Computed values

Formula, Space group, Theory, Remark, Result
half-Heusler TiNiSn, -, PBE, -, unit cell volume (Z = 4) 210.7 Å³
Ti₂VMo, "Fm-3m, No. 225", r2SCAN, -, cell volume (16 atoms) 254.1 Å³
W4PdGaS8, F-43m, PBEsol, -, unit-cell volume (Z = 4) 999.1 Å³
LiAg₃ZrSe₄, "P-43m, No. 215", PBEsol, -, unit cell volume 226.6 Å³; number of atoms in the cell 9
rock salt InN, -, SevenNet-l3i5 (machine-learned potential), -, unit cell volume 104.5 Å³; number of formula units Z 4
Ge2TeSe, R3m, HSE06, -, unit cell volume (hexagonal axes) 307.1 Å³; number of formula units Z 3
Mg₂ZnO₃, "P4/nmm, No. 129", HSE06, -, volume of the conventional unit cell 113.5 Å³; number of formula units Z 2; volume per atom 9.460 Å³
BaCu₂O₂, "Fmmm, No. 69", HSE06, -, unit cell volume (20 atoms) 302.6 Å³; volume per atom 15.13 Å³
TiCr₃Mn₂B₄, "Amm2, No. 38", r2SCAN, -, unit-cell volume 188.0 Å³; number of formula units Z 2
NaLiV₂O₆, "C2/c, No. 15", r2SCAN, -, unit cell volume 532.8 Å³; number of formula units Z 4
Zn₂SnO₄, "I-42m, No. 121", AM05, -, cell volume V (Z = 2) 196.7 Å³
C4H9N, P21/c, rVV10, -, conventional cell volume (Z = 4) 418.8 Å³
SrCuP, "P-6m2, No. 187", LDA, -, conventional cell volume 58.35 Å³; number of atoms in the cell 3
Cu₂AlGaCl₈, "C2, No. 5", optB88-vdW, doubtful: it relaxed to a cell whose proportions differ from the given one's by over 8%, unit cell volume 569.8 Å³; number of atoms in the cell 24
CuSnCl6, R-3, r2SCAN, -, unit cell volume (hexagonal axes) 548.5 Å³; number of formula units Z 3
TaSi₃Ge₄, "R3m, No. 160", HSE06, -, "unit cell volume (hexagonal axes, 24 atoms) 533.3 Å³"